{"compound": "orthorhombic Li3HfTa2Ir3Ga2Si", "space_group": "Imm2, No. 44", "method": "HSE06", "calculated least direct gap [eV]": 2.23, "density [g/cm³]": 12.61}